crystal & space group & functional & result \\
\hline
BeHg2Te3 & Cmc21 & Boltzmann equation in r2SCAN & coherence fraction κC/(κP + κC) at 300 K from r2SCAN BTE calculations 11.02 %; ratio of κL in the most conductive direction to that in the least conductive at 300 K (Boltzmann transport, r²SCAN) 1.30; lattice thermal conductivity along the least conductive direction at 300 K (r2SCAN) 0.638 W/mK; ⟨Γ/ω⟩ (phonon BTE, r2SCAN, 300 K) 4.69 %; average lattice thermal conductivity at 300 K from the Boltzmann transport equation with r2SCAN 0.73 W/mK \\
In2GeS & I-42d & Boltzmann equation in r2SCAN & coherence fraction κC/(κP + κC) at 300 K from r2SCAN BTE calculations 1.53 %; ratio of κL in the most conductive direction to that in the least conductive at 300 K (Boltzmann transport, r²SCAN) 1.05; minimum principal component of κph(300 K) from the BTE at the r²SCAN level 7.77 W/mK; ⟨Γ/ω⟩ (phonon BTE, r2SCAN, 300 K) 1.02 %; directionally averaged lattice contribution to the thermal conductivity at 300 K (DFT, r2SCAN) 8.02 W/mK \\